Computed values

HSE06 gives KLaPbF6 [P3, trigonal] a conventional cell volume of 143.0 Å³, a number of formula units Z of 1 and a volume per atom of 15.89 Å³. PET-MAD-S 1.6 (machine-learned potential) predicts that LiAg3Cd2Ge2S4Se4 [C2, monoclinic] has a unit cell volume (32 atoms) of 774.2 Å³. r²SCAN gives Cd2HgZnS4 [P3m1, trigonal] a conventional cell volume of 192.2 Å³ and a number of formula units Z of 1. r2SCAN+rVV10 predicts that Cs3LaCl6 [C2/c, monoclinic] has a unit cell volume of 2884 Å³ and a number of formula units Z of 8. PBEsol predicts that Cs5CuSb2 [R-3m] has a cell volume V (hexagonal axes) of 1016 Å³, a number of formula units Z of 3 and a volume per atom of 42.35 Å³. PBEsol gives HfPt6Ge6 [P6/mmm, hexagonal] a cell volume (Z = 1) of 214.2 Å³. PBEsol predicts that Ca3HfTiO7 [I4mm, tetragonal] has a volume of the unit cell (24 atoms) of 308.7 Å³. PET-OMat-S (machine-learned potential) predicts that FeGa [Pm-3m, cubic] has a volume of the unit cell (2 atoms) of 24.23 Å³. LDA predicts that Cd4SnSe5 [R-3m, rhombohedral] has a unit cell volume (hexagonal axes, 30 atoms) of 676.7 Å³. PBE+D3(BJ) predicts that NbW2MoS8 [Pmm2, orthorhombic] has a cell volume of 211.7 Å³, a number of atoms in the cell of 12 and a volume per atom of 17.64 Å³. r²SCAN gives InGaAl2P4 [P3m1, trigonal] a cell volume V of 173.3 Å³, a number of atoms in the cell of 8 and a volume per atom of 21.66 Å³. HSE12+SOC predicts that MgHg3S2Te2 [Cm] has a unit-cell volume of 472.5 Å³ and a number of formula units Z of 2. r²SCAN gives BeCd3Te3S [Cm, monoclinic] a unit cell volume of 463.2 Å³, a number of atoms in the cell of 16 and a volume per atom of 28.95 Å³. HSE06 predicts that Y2Cu2O5 [Pna21, orthorhombic] has a unit cell volume (36 atoms) of 470.9 Å³. PBEsol predicts that SrLaF5 [P4/mmm] has a unit cell volume of 98.81 Å³ and a number of formula units Z of 1. PBEsol gives Sc5Co4Ga [P4/mmm, tetragonal] a volume of the unit cell of 152.8 Å³ and a number of atoms in the cell of 10. PBEsol predicts that BaAl4 [I4/mmm, tetragonal] has a unit cell volume (10 atoms) of 229.2 Å³. r²SCAN predicts that CsIO3 [R3m] has a cell volume V (hexagonal axes) of 309.1 Å³ and a number of formula units Z of 3. PBEsol predicts that SrZn2Sb2 [P-3m1, trigonal] has a cell volume V (5 atoms) of 131.9 Å³ and a volume per atom of 26.39 Å³. LAK predicts that CsCl-type rhodium aluminide has a unit cell volume (Z = 1) of 27.07 Å³. r²SCAN predicts that EuRh2Cd2 [I4/mmm, tetragonal] has a conventional cell volume (Z = 2) of 212.0 Å³ and a volume per atom of 21.20 Å³. EAM (force field) gives WCu4 [R-3m] a volume of the unit cell (hexagonal axes) of 204.1 Å³, a number of atoms in the cell of 15 and a volume per atom of 13.61 Å³. PBEsol gives ZnCd3As8 [C222, orthorhombic] a unit-cell volume of 566.3 Å³ and a number of atoms in the cell of 24. PBEsol gives Ba4In2O [I41/amd, tetragonal] a volume of the unit cell of 889.6 Å³, a number of formula units Z of 4 and a volume per atom of 31.77 Å³. PBE predicts that BaCaPt3O8 [R3m, rhombohedral] has a conventional cell volume (hexagonal axes, Z = 3) of 584.5 Å³. r²SCAN gives GdIrO3 [I4/mmm, tetragonal] a unit-cell volume (Z = 4) of 267.0 Å³. PBEsol predicts that MnGa [Pm-3m, cubic] has a unit cell volume of 25.00 Å³ and a number of formula units Z of 1. r²SCAN gives BeMg3S4 [I-42m, tetragonal] a unit-cell volume (Z = 2) of 324.8 Å³. r²SCAN gives ErBi2O4Cl [P4/mmm] a unit-cell volume of 132.1 Å³ and a number of formula units Z of 1. r2SCAN+rVV10 gives RhTa5O14 [P-1, triclinic] a volume of the conventional unit cell (20 atoms) of 231.6 Å³. r²SCAN gives Ca4AsCl5 [C2/m, monoclinic] a volume of the conventional unit cell (Z = 2) of 562.8 Å³ and a volume per atom of 28.14 Å³. PET-MAD-S 1.6 (machine-learned potential) predicts that ZrTa8Nb2 [C2/m, monoclinic] has a unit cell volume of 408.8 Å³ and a number of formula units Z of 2.